With DFT-PBEsol, we obtain for gray antimony (Sb) a unit cell volume (hexagonal axes, 6 atoms) of 179.2 Å³.
With DFT (r2SCAN), we obtain for Co15Ga16Sn (Fm-3m) a volume of the unit cell of 1564 Å³, a number of formula units Z of 4 and a volume per atom of 12.22 Å³.
Calculations on Ga₈SbAs₇ (F-43m) with DFT (r2SCAN) yield a cell volume V of 1503 Å³ and a number of formula units Z of 4.
With PET-MAD-S 1.6 (machine-learned potential), we obtain for ZrTa₅CN₅ (P3m1) a unit cell volume (12 atoms) of 131.2 Å³.
With r2SCAN+rVV10, we obtain for Ag₃VSe₄ (P-43m) a unit cell volume of 225.4 Å³ and a number of formula units Z of 1.
Calculations on ScRhTe (F-43m) with MS2 yield a unit cell volume (12 atoms) of 243.9 Å³.
Calculations on Pt₃Ta₂Se₈ (Pbam) with SevenNet-0+D3(BJ) (machine-learned potential) yield a unit cell volume of 545.7 Å³ and a number of formula units Z of 2.
Calculations on MgPb2SnTe2S2 (P2/m) with DFT-PBEsol yield a volume of the conventional unit cell (8 atoms) of 218.6 Å³.
Calculations on cinnabar-type mercuric selenide with r2SCAN+D3(BJ) yield a unit cell volume of 158.6 Å³, a number of formula units Z of 3 and a volume per atom of 26.43 Å³.
Calculations on LiGaSi₂N₄ (Cmc2₁) with hybrid DFT (HSE06) yield a volume of the conventional unit cell of 313.0 Å³, a number of atoms in the cell of 32 and a volume per atom of 9.780 Å³.
With DFT-PBEsol, we obtain for Cu₂AgSb (P4/mmm) a unit cell volume of 62.69 Å³, a number of formula units Z of 1 and a volume per atom of 15.67 Å³.
Calculations on FrNb(AsO₄)₂ (C2/m) with DFT (r2SCAN) yield a volume of the conventional unit cell of 442.8 Å³ and a number of formula units Z of 2.
Calculations on CoMnO₄ (I4₁md) with DFT (r2SCAN) yield a volume of the unit cell (Z = 4) of 212.2 Å³ and a volume per atom of 8.840 Å³.
With hybrid DFT (HSE06), we obtain for WNb₅Al₂ (P-4m2) a unit cell volume of 135.0 Å³ and a number of atoms in the cell of 8.
Calculations on Li₃Mn(PO₄)₂ (C2/c) with r2SCAN+U yield a unit cell volume of 555.5 Å³, a number of atoms in the cell of 56 and a volume per atom of 9.920 Å³.
With DFT (r2SCAN), we obtain for CoPd₂ (Cmcm) a conventional cell volume of 167.4 Å³, a number of atoms in the cell of 12 and a volume per atom of 13.95 Å³.
With DFT (r2SCAN), we obtain for Nb6GaTe (Pm-3) a unit cell volume of 142.3 Å³ and a number of atoms in the cell of 8.
Calculations on Al₂(CN₂)₃ (R-3c) with DFT (r2SCAN) yield a volume of the unit cell (hexagonal axes) of 700.9 Å³ and a number of formula units Z of 6.
Calculations on LiZn2GaSe4 (I-42m) with HISS yield a unit-cell volume of 364.3 Å³, a number of atoms in the cell of 16 and a volume per atom of 22.77 Å³.
With MACE-MPA-0 (machine-learned potential), we obtain for SrFe2ZrO6 (P4/mmm) a cell volume of 116.1 Å³ and a number of formula units Z of 1.
With DFT-PBE, we obtain for L12 TiZn3 (Pm-3m) a conventional cell volume (Z = 1) of 58.72 Å³.
Calculations on lithium metaborate (LiBO₂) (I-42d) with PBE0 yield a volume of the unit cell (Z = 4) of 113.6 Å³.
With MS0, we obtain for ScRh2CuB (P4/mmm) (remark: doubtful: the cell isn't fully relaxed) a volume of the unit cell (5 atoms) of 66.65 Å³.
With DFT (r2SCAN), we obtain for NbW (Pm-3m) a volume of the conventional unit cell (2 atoms) of 33.64 Å³.